{"formula": "Cs2RbLuF6", "sg": "Fm-3m", "xc": "DFT (r2SCAN)", "electron DOS mass mde [m0]": 0.47, "effective DOS Nc (T = 300 K) [per cm³]": 8.1e+18, "splitting between the lowest and second-lowest conduction bands [eV]": 1.22, "hole effective mass [m0]": 27, "ΔE(VB1–VB2) [eV]": 0.00}
{"formula": "Ba2ZnSnS5", "sg": "Cmc21", "xc": "r2SCAN+rVV10", "electron DOS mass mde [m0]": 0.34, "effective DOS Nc (T = 300 K) [per cm³]": 4.9e+18, "splitting between the lowest and second-lowest conduction bands [eV]": 0.44, "hole effective mass [m0]": 1.1, "valence-band density-of-states effective mass [m0]": 1.2, "valence band effective density of states Nv at 300 K [per cm³]": 3.2e+19}